HgSb2S4 (C2/m) / HSE (remark: doubtful: the result may have an error that comes from the set-up or the analysis) / mean radius of the first coordination shell around the antimony site: 2.780 angstrom